{"compound": "RbHg₂Br₅", "space_group": "P2₁/m, No. 11", "method": "r2SCAN+rVV10", "energy above hull [meV/atom]": 15, "cohesive energy [eV/atom]": 2.13, "density [g/cm³]": 5.52, "formation energy with spin-orbit coupling [eV/atom]": -0.909}
{"compound": "NaVF₆", "space_group": "C2/m, No. 12", "method": "DFT-r2SCAN", "energy above hull [meV/atom]": 0.0, "cohesive energy [eV/atom]": 4.41, "density [g/cm³]": 2.51}
{"compound": "Cs2Ho2HfS6", "space_group": "C2/m", "method": "r2SCAN+rVV10", "remark": "4f levels left out", "energy above hull [meV/atom]": 0.0, "density [g/cm³]": 5.02, "formation energy with spin-orbit coupling [eV/atom]": -2.098}
{"compound": "Re₄Si₇", "space_group": "Cm, No. 8", "method": "DFT-r2SCAN", "energy above hull [meV/atom]": 71, "cohesive energy [eV/atom]": 6.06, "density [g/cm³]": 10.38, "formation energy with spin-orbit coupling [eV/atom]": -0.315}
{"compound": "Rb₂SrI₂Cl₂", "space_group": "I4/mmm, No. 139", "method": "r2SCAN+rVV10", "energy above hull [meV/atom]": 45, "cohesive energy [eV/atom]": 3.49, "density [g/cm³]": 3.38, "formation energy with spin-orbit coupling [eV/atom]": -2.181}
{"compound": "SmPS", "space_group": "Pnma", "method": "DFT-r2SCAN", "remark": "4f levels left out", "energy above hull [meV/atom]": 0.0, "density [g/cm³]": 5.58}
{"compound": "Ag₂HgSiS₄", "space_group": "I-42m, No. 121", "method": "DFT-r2SCAN", "energy above hull [meV/atom]": 10, "cohesive energy [eV/atom]": 3.25, "density [g/cm³]": 5.30, "formation energy with spin-orbit coupling [eV/atom]": -0.416}
{"compound": "Fr₂NiO₂", "space_group": "I4/mmm, No. 139", "method": "r2SCAN+U+rVV10", "energy above hull [meV/atom]": 0.0, "density [g/cm³]": 6.59, "formation energy with spin-orbit coupling [eV/atom]": -1.197}
{"compound": "Co(SO₄)F", "space_group": "P-1, No. 2", "method": "r2SCAN+U", "energy above hull [meV/atom]": 32, "density [g/cm³]": 3.44}
{"compound": "Pa₂VO₆", "space_group": "Pnnm, No. 58", "method": "DFT-r2SCAN", "energy above hull [meV/atom]": 80, "cohesive energy [eV/atom]": 7.29, "density [g/cm³]": 7.50, "formation energy with spin-orbit coupling [eV/atom]": -3.485}
{"compound": "C₆H₁₃N₁₅O₅", "space_group": "P-1, No. 2", "method": "r2SCAN+rVV10", "energy above hull [meV/atom]": 306, "cohesive energy [eV/atom]": 4.37, "density [g/cm³]": 1.82}
{"compound": "Ba₂Zn₂P₃", "space_group": "C2/m, No. 12", "method": "r2SCAN+rVV10", "energy above hull [meV/atom]": 29, "cohesive energy [eV/atom]": 3.58, "density [g/cm³]": 4.89}
{"compound": "Ni₂Pt₆B", "space_group": "Fm-3m, No. 225", "method": "DFT-r2SCAN", "energy above hull [meV/atom]": 97, "cohesive energy [eV/atom]": 5.59, "density [g/cm³]": 17.05, "formation energy with spin-orbit coupling [eV/atom]": -0.065}
{"compound": "HgTcO₄F", "space_group": "C2/m, No. 12", "method": "r2SCAN+rVV10", "energy above hull [meV/atom]": 48, "cohesive energy [eV/atom]": 4.11, "density [g/cm³]": 5.17, "formation energy with spin-orbit coupling [eV/atom]": -1.297}
{"compound": "K₃YNp₂Te₆", "space_group": "C2/m, No. 12", "method": "r2SCAN+rVV10", "energy above hull [meV/atom]": 0.0, "cohesive energy [eV/atom]": 4.17, "density [g/cm³]": 5.52, "formation energy with spin-orbit coupling [eV/atom]": -1.469}
{"compound": "Y₂MgVO₆", "space_group": "P2₁/c, No. 14", "method": "r2SCAN+U", "energy above hull [meV/atom]": 5, "density [g/cm³]": 5.23}
{"compound": "CsTlHgCl₆", "space_group": "P312, No. 149", "method": "r2SCAN+rVV10", "energy above hull [meV/atom]": 48, "cohesive energy [eV/atom]": 2.53, "density [g/cm³]": 4.04, "formation energy with spin-orbit coupling [eV/atom]": -1.212}
{"compound": "CsVO₂(SO₄)", "space_group": "Pbcm, No. 57", "method": "DFT-r2SCAN", "energy above hull [meV/atom]": 0.0, "cohesive energy [eV/atom]": 4.92, "density [g/cm³]": 3.52}
{"compound": "Rb₅P₃O₁₀", "space_group": "C2/c, No. 15", "method": "DFT-r2SCAN", "energy above hull [meV/atom]": 0.0, "cohesive energy [eV/atom]": 4.78, "density [g/cm³]": 3.36}
{"compound": "LiCaMoF₆", "space_group": "P4₂nm, No. 102", "method": "r2SCAN+U", "energy above hull [meV/atom]": 24, "density [g/cm³]": 3.54}
{"compound": "LiLaO₂", "space_group": "P2₁/c, No. 14", "method": "DFT-r2SCAN", "energy above hull [meV/atom]": 10, "cohesive energy [eV/atom]": 5.83, "density [g/cm³]": 5.64}
{"compound": "Ca₁₂Co₇ScO₂₄", "space_group": "C2, No. 5", "method": "r2SCAN+U", "energy above hull [meV/atom]": 36, "density [g/cm³]": 4.43}
{"compound": "CePrH₂Cl₄", "space_group": "P-6m2, No. 187", "method": "r2SCAN+rVV10", "remark": "4f levels left out", "energy above hull [meV/atom]": 0.0, "density [g/cm³]": 4.03, "net moment without the 4f moments of Pr [μB per formula unit]": 0.00}
{"compound": "Ca₂RhSbO₆", "space_group": "P2₁/c, No. 14", "method": "DFT-r2SCAN", "energy above hull [meV/atom]": 26, "cohesive energy [eV/atom]": 5.10, "density [g/cm³]": 5.67, "formation energy with spin-orbit coupling [eV/atom]": -2.174}